DFT results

According to r²SCAN, Hf9W4Ni (space group P63/mmc) has a magnetic moment per formula unit of 0.00 μB.